{"formula": "La5Mg2", "sg": "C2/m", "xc": "r2SCAN meta-GGA", "E_form [eV per atom]": -0.06}
{"formula": "monoclinic La₂SiO₄(CN₂)", "sg": "P2₁/c", "case": "valence-band holes", "xc": "HSE06+SOC", "thermoelectric power (TEP) at 300 K with doping of 1e+18 per cubic centimetre [μV K⁻¹]": 668, "thermoelectric power (TEP) at 300 K with doping of 1e+19 per cubic centimetre [μV K⁻¹]": 470, "thermoelectric power (TEP) at 300 K with doping of 1e+20 per cubic centimetre [μV K⁻¹]": 276, "thermoelectric power (TEP) at 300 K with doping of 1e+21 per cubic centimetre [μV K⁻¹]": 100}
{"formula": "tetragonal PdPb₂", "sg": "I4/mcm", "xc": "PBEsol+DMFT", "largest long-lived d-shell local moment in the paramagnetic state [Bohr magnetons]": 0.016, "largest equal-time local magnetic moment of any d shell [Bohr magnetons]": 0.667, "mass enhancement factor": 1.008}
{"formula": "cubic Ir₃Co", "sg": "Pm3̄m", "case": "in the unit cell of Ir₃Rh", "xc": "HSE06 hybrid DFT", "lowest optical phonon frequency at Γ (imaginary shown as negative) [cm^-1]": 110.1}
{"formula": "tetragonal C12A7", "sg": "I4̄", "case": "electrons in the conduction band", "xc": "r²SCAN+SOC", "thermoelectric power (TEP) at 600 K with doping of 1e+18 per cubic centimetre [μV K⁻¹]": -504, "thermoelectric power (TEP) at 600 K with doping of 1e+19 per cubic centimetre [μV K⁻¹]": -308, "thermoelectric power (TEP) at 600 K with doping of 1e+20 per cubic centimetre [μV K⁻¹]": -132}
{"formula": "orthorhombic ZrSnSe₄", "sg": "Imm2", "case": "isolated sheet, 1L", "xc": "r²SCAN+rVV10", "cleavage energy [J m⁻²]": 0.30}
{"formula": "orthorhombic SrGeSe₂", "sg": "Pmc2₁", "xc": "r²SCAN+SOC", "remark": "The undoped crystal's own electrons and holes change the coefficient by 10 μV/K or more up to 10¹⁸ per cm³ at 900 K, and the second set's often at heavier doping and lower temperature too. Those values hang on the gap, and on giving electrons and holes the same relaxation time. r2SCAN usually makes a gap too narrow. HSE06 gives these bands a gap of 1.07 eV", "a-axis Seebeck coefficient αa (undoped, T = 900 K) [μV K⁻¹]": -94, "thermopower S (undoped, b direction, 600 K) [μV K⁻¹]": -468, "thermopower S (undoped, b direction, 900 K) [μV K⁻¹]": -323, "Sc (undoped, 600 K) [μV K⁻¹]": -273, "Sc (undoped, 900 K) [μV K⁻¹]": -218}
{"formula": "LaLuO3", "sg": "Pnma", "case": "+2% biaxial strain in the (001) plane, other dimensions held", "xc": "DFT (PBEsol)", "lowest optical phonon frequency at Γ (imaginary shown as negative) [cm^-1]": 71.63, "one-third of the trace of the high-frequency dielectric tensor": 4.734, "isotropically averaged refractive index n(λ → ∞)": 2.176}
{"formula": "hexagonal Mg₄Pt₂GaGe", "sg": "P6̄m2", "xc": "DFT (PBEsol)", "bulk resistivity at room temperature [μΩ·cm]": 9.8}
{"formula": "tetragonal Ba₂SbO₂Se₂", "sg": "I4/mmm", "xc": "r2SCAN meta-GGA", "optical absorption per unit volume of a small spherical particle in water between 400 and 700 nm [μm²/μm³]": 5.0, "optical absorption per unit volume of a small spherical particle in water between 700 and 1350 nm [μm²/μm³]": 2.4}
{"formula": "triclinic Cu₂Ti₃V(PO₄)₆", "sg": "P1", "xc": "r²SCAN+U", "theoretical density [g/cm3]": 3.33}
{"formula": "amorphous Fe85P15", "xc": "r2SCAN meta-GGA", "remark": "a learned potential made the glass", "mass per unit volume [g/cm3]": 7.23}
{"formula": "monoclinic Li₄FeIrO₆", "sg": "C2", "xc": "HSE06 hybrid DFT", "largest unsigned sphere-projected magnetic moment among iron sites [Bohr magnetons]": 4.00, "largest unsigned sphere-projected magnetic moment among iridium sites [Bohr magnetons]": 0.90}
{"formula": "monoclinic CrV₂NbN₄", "sg": "C2/m", "xc": "PBEsol+SOC", "calculated electronic band gap [eV]": 0.00}
{"formula": "Ir₁₋ₓPtₓ (x = 0.746)", "sg": "Fm3̄m", "case": "disordered solid solution", "xc": "r2SCAN meta-GGA", "mean atomic volume [Å^3/atom]": 15.0}
{"formula": "orthorhombic Sc₄InS₂", "sg": "Cmcm", "xc": "r2SCAN meta-GGA", "Sc-3d N(EF) per eV per Sc atom": 0.97, "In-5s N(EF) per eV per In atom": 0.009, "In-5p N(EF) per eV per In atom": 0.22, "S-3p N(EF) per eV per S atom": 0.043}